First-principles data

Compound & Space group & System & Functional & Result \\
\hline
scheelite-type LaAsO$_{4}$ & - & N incorporated on the O sublattice & r2SCAN with HSE06 band edges & unpaired electrons (charge +3) 0.00; unpaired electrons (charge +2) 1; unpaired electrons (charge +1) 0.00; unpaired electrons (charge 0) 1; unpaired electrons (charge -1) 0.00 \\
BeGeN$_{2}$ & Pna2$_{1}$ & N self-interstitial & r2SCAN with HSE06 band edges & unpaired electrons (charge +2) 1; unpaired electrons (charge +1) 2; unpaired electrons (charge 0) 1; unpaired electrons (charge -1) 0.00; unpaired electrons (charge -3) 0.00 \\